DFT results

Task: estimate the r2SCAN+rVV10 result for K4Y3SbSe8 (R-3m).
Answer: phonon contribution to the Helmholtz free energy (T = 50 K) 23 meV/atom, phonon contribution to the Helmholtz free energy (T = 100 K) 18 meV/atom, phonon contribution to the Helmholtz free energy (T = 200 K) -6 meV/atom, phonon contribution to the Helmholtz free energy (T = 298 K) -41 meV/atom, phonon contribution to the Helmholtz free energy (T = 600 K) -193 meV/atom and phonon contribution to the Helmholtz free energy (T = 1000 K) -455 meV/atom

Q: What does r2SCAN give for Fe3Mn (Pm-3n)?
A: The wavelength of the dip in R(λ) is 510 nm and the reflectance at the dip is 53 %.

Task: estimate the r2SCAN result for CuLa2P2O (C2/m).
Answer: stiffness coefficient c46 -15.7 GPa

Q: What does r2SCAN give for Ru7U4As6 (Im-3m) (remark: metallic, and in good metals electrons carry most of the heat)?
A: The bulk-to-shear modulus ratio is 1.93, the longitudinal acoustic velocity is 4.97 km s⁻¹, the transverse acoustic velocity is 2.75 km s⁻¹, the mean sound velocity vm is 3.06 km s⁻¹, the Debye characteristic temperature is 354 K and the minimum phonon thermal conductivity is 0.88 W/(m·K).

Task: estimate the r2SCAN result for Mg4CuAu2 (R-3m).
Answer: Fermi-level DOS including spin-orbit effects 0.28 per eV per atom

Task: estimate the PET-OMat-S (machine-learned potential) result for In2NiZr3 (P-3m1).
Answer: lowest optical-branch frequency at the BZ center (negative for an imaginary mode) -114.1 cm^-1

Task: estimate the HSE06 result for rock-salt MgS (Fm-3m).
Answer: computed E_gap 3.83 eV

Task: estimate the r2SCAN+rVV10 and r2SCAN result for SnGaAgTe4 (I-4).
Answer: electron polaron coupling constant α 0.319, conduction-band polaron binding energy 5.7 meV, effective mass of the electron polaron 0.40 m_e, Frohlich coupling strength for holes 0.323, polaronic binding energy of a hole 5.8 meV and hole polaron effective mass 0.43 m_e

Task: estimate the r2SCAN result for ScYCS (P63mc).
Answer: average electron effective mass 0.33 m_e

Task: estimate the r2SCAN+rVV10 result for a CdSiAs2(101) (I-42d)/TiPtSn(100) (F-43m) junction.
Answer: work of separation 1.57 J m-2, minimum distance across the interface d_min 2.37 Å and interface dipole barrier 0.22 eV

Task: estimate the r2SCAN+rVV10 result for InBi2S4 (R-3m).
Answer: middle principal plasma frequency normalised by the highest 1, flat-surface solar absorptance 61 %, T_vis (daylight, 10 nm thick film) 40 %, −ε′/ε″ (1550 nm) 0.00, reflectance (1550 nm) 54 % and polarization contrast in reflectance at 1550 nm 1 points

Task: estimate the r2SCAN result for NiCeGe2 (Cmcm).
Answer: bulk elastic modulus 97 GPa

Task: estimate the PET-OMat-S (machine-learned potential) result for YScInN3 (Pmmn).
Answer: mean atomic volume 13.1 Å³ per atom

Q: What does r2SCAN give for ordered In0.5Ga0.5N (I-42d)?
A: The stiffness coefficient c11 is 230 GPa, the stiffness coefficient c12 is 135 GPa, the stiffness coefficient c13 is 137 GPa, the stiffness coefficient c33 is 215 GPa, the stiffness coefficient c44 is 117 GPa and the stiffness coefficient c66 is 113 GPa.

Q: What does r2SCAN+rVV10 with HSE06 band edges give for a Mg substitutional on In in InBiBa2S5 (Cmc21) (remark: further charges may be stable)?
A: The ε(1+/1−) − Ev is 0.49 eV and the Ec − ε(1+/1−) is 1.79 eV.

Q: What does r2SCAN with spin–orbit coupling give for VTiLa2O6 (P21/c)?
A: The m_orb(V) for M ∥ b is -0.024 μ_B.

Q: What does r2SCAN+rVV10 give for Mg6Se5S (C2/m)?
A: The E_f is -1.50 eV/atom.

Task: estimate the r2SCAN result for Rb2Na4P6O18·6H2O (P-1).
Answer: energy spacing of the two uppermost valence bands 0.00 eV

Q: What does optB86b-vdW give for ScSrSb (I4/mmm) (remark: doubtful: it includes the strain energy of another functional's geometry)?
A: The E_f is -0.84 eV/atom.

Task: estimate the r2SCAN result for Sn3CuTi12 (Pmmm).
Answer: Fermi-level DOS including spin-orbit effects 0.98 per eV per atom

Task: estimate the r2SCAN result for ordered Mg0.5Zn0.5Sn (P4/mmm).
Answer: Mg-site Vzz -0.23 ×10²¹ V/m², magnesium electric field gradient (EFG) asymmetry parameter 0.00, Mg quadrupolar coupling constant CQ (absolute value) 1.09 MHz, highest pure quadrupole resonance frequency of magnesium 0.327 MHz, Zn-site Vzz -0.05 ×10²¹ V/m² and zinc electric field gradient (EFG) asymmetry parameter 0.00

Task: estimate the r2SCAN result for AlCuFe(103) surface (P4/nmm).
Answer: E_surf 1.86 J m-2

Q: What does PET-OMat-S (machine-learned potential) give for NiHfY (P4/nmm)?
A: The lowest optical-branch frequency at the BZ center (negative for an imaginary mode) is 79.24 cm^-1.

Task: estimate the r2SCAN+rVV10 result for ZnBa2SbP (P21/m) (for T = 300 K).
Answer: median group velocity of heat-carrying phonons along the direction of highest thermal conductivity 1.3 km s⁻¹ and κ-weighted median phonon lifetime for transport along the most conductive direction 9.4 ps